Crystal & Symmetry & System & Theory & Surface ionisation energy [eV] \\
\hline
orthorhombic Ba6Mn5O16(001) surface & Cmce & terminated by a half layer of O, with Mn beneath, from the bulk band edges & r²SCAN+U & 5.83 \\